r2SCAN gives neutral v_N in Ti4GaN2 [P63/mmc] (N-rich limit) a ΔEf of 4.72 eV.
r2SCAN predicts that neutral v_Nb in YNb2Pd9 [P4/mmm] (relative to the pure elements, supercell of 24 atoms) has a ΔEf of 0.80 eV.
r2SCAN+rVV10 predicts that a neutral Te vacancy in SnTe [Pnma] (Te-rich) has a ΔEf of 2.01 eV.
PBEsol predicts that a neutral F vacancy (6-fold site) in Fr2ZnF5 [P4/mmm] (32-atom cell, from the pure elements) has a ΔEf of 0.54 eV.
PBEsol predicts that neutral In_Cu in TiPdCuIn [F-43m] (relative to the pure elements, supercell of 32 atoms) has a ΔEf of 0.69 eV.
r2SCAN gives neutral v_B in AlB2-type ZrB2 [P6/mmm] (B-rich limit) a ΔEf of 3.43 eV.
r2SCAN gives neutral v_N in Hf3SiN [Cmcm] (N-rich limit) a ΔEf of 4.41 eV.
r2SCAN gives a neutral Y vacancy in Y10IrAl3 [P63/mmc] (site 2a at 0 0 0, Y-rich) a ΔEf of 1.21 eV.